| Formula | Space group | Functional | Result |
|---|---|---|---|
| GdIn3 | Pm-3m | B3LYP | volume of the conventional unit cell (Z = 1) 105.7 Å³ |
| Cd4Zn2SeS3Te2 | C2 | PBEsol | volume of the conventional unit cell 628.7 Å³; number of atoms in the cell 24 |
| MgCr4Te8 | R-3m | PBE | volume of the conventional unit cell (hexagonal axes, Z = 3) 1062 Å³; volume per atom 27.24 Å³ |
| Cu3AsSe4 | Pmm2 | PBEsol | volume of the conventional unit cell 169.7 Å³; number of formula units Z 1; volume per atom 21.21 Å³ |
| PbSrBiSbO6 | F-43m | r²SCAN | volume of the conventional unit cell 610.2 Å³; number of atoms in the cell 40 |
| MgZn3S4 | P-43m | OFR2 | volume of the conventional unit cell (8 atoms) 160.0 Å³ |
| chalcopyrite CuGaSe2 | I-42d | HSE06 | volume of the conventional unit cell (16 atoms) 354.5 Å³ |
| CS2 (carbon disulfide) | P4_2/mnm | vdW-DF2 | volume of the conventional unit cell 165.3 Å³; number of atoms in the cell 6 |
| Ta6SiC2 | P-6 | r²SCAN | volume of the conventional unit cell (9 atoms) 127.8 Å³ |
| Sr11Sb10 | I4/mmm | r2SCAN+rVV10 | volume of the conventional unit cell (84 atoms) 2853 Å³ |
| ZrTiSi2 | P-6m2 | PET-OMAD-S (machine-learned potential) | volume of the conventional unit cell 69.93 Å³; number of atoms in the cell 4 |
| Ca4BiI5 | I4/mmm | PET-OMAD-S+D3(BJ) (machine-learned potential) | volume of the conventional unit cell (Z = 2) 756.8 Å³ |
| CdHg2STe2 | P3m1 | PET-OMat-S (machine-learned potential) | volume of the conventional unit cell (6 atoms) 199.1 Å³ |
| α-NaFeO2-type KBiSe2 | - | BLYP | volume of the conventional unit cell (hexagonal axes, Z = 3) 398.5 Å³ |
| Ga4Al3N2As5 | R3m | PBEsol | volume of the conventional unit cell (hexagonal axes) 803.3 Å³; number of formula units Z 3 |
| Co2PdS4 | R3m | PBEsol | volume of the conventional unit cell (hexagonal axes, Z = 6) 626.2 Å³; volume per atom 14.91 Å³ |